First-principles data

YPt₇Si₂ in I4/mmm; r2SCAN meta-GGA; colour parameter L*: 78; CIE 1976 a* coordinate: 3; b* coordinate in CIELAB colour space: 0.00; C*: 3
Tl₃ThF₇ in Cmcm; r2SCAN meta-GGA; Tl RMS displacement per axis at 0 K: 0.045 Å; Th RMS displacement per axis at 0 K: 0.030 Å; F RMS displacement per axis at 0 K: 0.073 Å
Ca₂CrTaO₆ in C2/m; OFR2; largest atomic spin magnetic moment: 2.718 μ_B
Ag₅CrBr₈ in Cmmm; r2SCAN+U+rVV10; m_e*[100]: 3.3 m0; conduction-band effective mass along c: 4.4 m0; electron effective mass along the b axis: 11 m0
InAsS₃ in Cmc2₁, As antisite on the In site, at the allowed chemical potentials that minimize its formation energy; r2SCAN+rVV10 with HSE06 band edges (remark: further charges may be stable); formation energy in the 0 charge state with the Fermi level at the valence band maximum: 0.10 eV
NaGaCl₂F₂ in Cmcm; r2SCAN meta-GGA; m_h* along c: 0.77 m0; effective hole mass parallel to a: 16 m0; m_h* (∥ b): 23 m0
Ti₂Nb₄C₃As₃ in C2/c; r2SCAN meta-GGA; Drude plasma energy ħΩ_p: 3.44 eV; v_F,rms: 5.19 ×10⁵ m/s; ρλ: 22.2 ×10⁻¹⁶ Ω m²; min. plasma freq.: 3.35 eV; ω_p,max: 3.61 eV; ρλ along the most favorable axis: 20.6 ×10⁻¹⁶ Ω m²
KNpSn2Cl8 in P-1; r2SCAN+U; formation enthalpy: -1.72 eV per atom